Computed values

Sr2EuNb4O8Te (#11), temperature: 300; Boltzmann equation in r2SCAN; mean fractional phonon linewidth ⟨Γ/ω⟩ at T = 300 K from r²SCAN: 0.9 %; off-diagonal share of the lattice thermal conductivity at 300 K from r2SCAN Boltzmann transport: 2.95 %